Calculated properties

crystal & symmetry & method & remark & result \\
\hline
Rh2PdAuNi4Ge4 & I4mm & MACE-MPA-0 (machine-learned potential) & - & cell volume (24 atoms) 331.9 Å³ \\
Cd2PCl & R-3m & AM05 & - & cell volume (hexagonal axes, 12 atoms) 263.1 Å³ \\
TaNb2S6 & Cm & LDA & - & cell volume (18 atoms) 326.2 Å³; volume per atom 18.12 Å³ \\
ScAl2InO6 & Cm & LDA & - & cell volume 215.4 Å³; number of formula units Z 2 \\
BaV2F6 & P-31m & r2SCAN & not the ground state & cell volume (Z = 1) 145.9 Å³ \\
Na5YO4 & Immm & r2SCAN & - & cell volume 285.0 Å³; number of atoms in the cell 20 \\
wurtzite MgS & P63mc & r2SCAN & - & cell volume 90.29 Å³; number of formula units Z 2 \\
Ba2Pb & Fm-3m & PBE & - & cell volume 618.7 Å³; number of formula units Z 4 \\
MoGeO4 & Cmmm & SevenNet-0 (machine-learned potential) & doubtful: it relaxed to a cell whose proportions differ from the given one's by over 8% & cell volume 131.3 Å³; number of formula units Z 2 \\
Ti6NO & R-3 & SevenNet-l3i5 (machine-learned potential) & - & cell volume (hexagonal axes) 337.5 Å³; number of atoms in the cell 24; volume per atom 14.06 Å³ \\
CsYHf2O6 & P4/mmm & MACE-MPA-0 (machine-learned potential) & - & cell volume (Z = 1) 141.7 Å³ \\
Cs2LiBiCl6 & P4/mmm & PBE & - & cell volume (Z = 1) 333.4 Å³ \\
V3Fe & Pm-3n & r2SCAN & - & cell volume 99.84 Å³; number of atoms in the cell 8; volume per atom 12.48 Å³ \\
Sr2ZnOsO6 & P21/c & r2SCAN & - & cell volume 247.2 Å³; number of formula units Z 2 \\
Ba(IO3)2·H2O & P-1 & r²SCAN+rVV10 & - & cell volume 347.8 Å³; number of atoms in the cell 24 \\
ZrPd3 & Pm-3m & r2SCAN & - & cell volume (4 atoms) 63.92 Å³ \\
La3SnN2 & Pmmn & r²SCAN+rVV10 & - & cell volume (Z = 2) 298.3 Å³ \\
KCu(HSeO3)2Cl & P2/c & r²SCAN+U & - & cell volume 379.3 Å³; number of formula units Z 2 \\
CdRhNpO6 & P-31c & r2SCAN & - & cell volume (18 atoms) 235.3 Å³; volume per atom 13.07 Å³ \\
TiNbRe2 & Fm-3m & r2SCAN & - & cell volume 249.8 Å³; number of formula units Z 4 \\
CuSc3O6 & P-31m & r2SCAN & - & cell volume 121.4 Å³; number of atoms in the cell 10 \\
spinel CdIn2S4 & - & r2SCAN & - & cell volume 1302 Å³; number of atoms in the cell 56; volume per atom 23.25 Å³ \\
B1 CaSe & - & PBEsol & - & cell volume (Z = 4) 201.9 Å³; volume per atom 25.24 Å³ \\
Ti5Te4 & I4/m & r2SCAN & - & cell volume 417.1 Å³; number of atoms in the cell 18 \\